Calculated properties

monoclinic KBaGdMo3O12 (C2) / DFT-r2SCAN / energy above the hull (EAH) 0.0 meV atom⁻¹ / cohesive energy per atom 5.88 eV/atom / density 4.96 g/cm^3
La4In2O (I4/mmm), (100) surface, 7.3 Å film / DFT-r2SCAN / computed band gap E_g 0.0 eV
cubic GeTe(100)/CdAs2O6(10-12) junction / r²SCAN+rVV10 / interfacial work of separation 0.692 J/m2 / shortest film–substrate distance 1.77 Å / interface dipole -0.610 eV
tetragonal Ir-Cu compound Ir8Cu (I4/mmm) / BEEF-vdW / D(E) averaged from about 0.2 eV below to about 0.2 eV above E_F 1.165 states/eV per atom
orthorhombic ReO2Cl3 (Pnnm) / r²SCAN+rVV10 / rhenium 5d occupation number per atom 4.1 / occupied Re 5d band center relative to the valence band maximum -4.82 eV / oxygen 2p occupation number per atom 4.4 / occupied O 2p band center relative to the valence band maximum -3.42 eV / chlorine 3p occupation number per atom 5.3 / occupied Cl 3p band center relative to the valence band maximum -1.61 eV
hexagonal francium vanadium chloride (FrVCl3) (P63/mmc) / DFT-HSE06 / computed direct gap E_g^dir 4.44 eV / computed band gap including spin-orbit coupling 4.37 eV
orthorhombic Y-Nb-Ni compound YNbNi10 (Pmmm) / r²SCAN+SOC / orbital magnetic moment of niobium with spins along c -0.002 μB / μ_orb of Nb (spins ∥ a) -0.003 μB
monoclinic bismuth tin sulfide (Bi2SnS4) (C2/m) / r²SCAN+SOC / magnitude of the valence-band spin splitting 0.00 meV / valence-band spin-splitting coefficient α 0.00 eV Å / energy separation of the spin-split conduction bands 0.00 meV / CB spin-splitting coefficient α 0.00 eV Å